- Pt1 Rh2 Y1 (C2/m), V_Y^{0} center (20-fold site), vs. pure elements, 36 atoms/cell: hybrid DFT (HSE06) (remark: doubtful: it includes the strain energy of another functional's geometry) energy of formation 6.05 eV
- Cu1 Ni1 Si2 Y1 (I-4m2), Cu_Ni^{0} center, vs. pure elements, 25 atoms/cell: DFT (r2SCAN) energy of formation 0.52 eV
- As3 Sc8 Se1 Te3 (R-3m), Se_As^{0} center, vs. pure elements, 30 atoms/cell: SevenNet-0 (machine-learned potential) energy of formation -0.33 eV
- As1 In4 N1 P2 (Pm), V_In^{0} center (site 1 of 4), vs. pure elements, 32 atoms/cell: MACE-MPA-0 (machine-learned potential) energy of formation 2.36 eV